Computed values

Nb₄AlC₂Sb (space group P6̄m2) by r2SCAN → conventional cell volume 122.1 Å³, number of formula units Z 1
VCu₃ (space group Pm3̄m) by SevenNet-0 (machine-learned potential) → conventional cell volume (Z = 1) 48.95 Å³
Mg₂GaSbTe₂ (space group P3m1) by r2SCAN+rVV10 → conventional cell volume 190.5 Å³, number of formula units Z 1, volume per atom 31.75 Å³
Mg₃Au₃Ge (space group R3̄m) by AM05 → conventional cell volume (hexagonal axes, 21 atoms) 406.2 Å³, volume per atom 19.34 Å³